Crystal, Symmetry, Case, Theory, Cell volume per atom [Å³/atom]
SrMnIrAs₂, #22, +0.8% uniaxial deformation along [001], optPBE-vdW, 20.4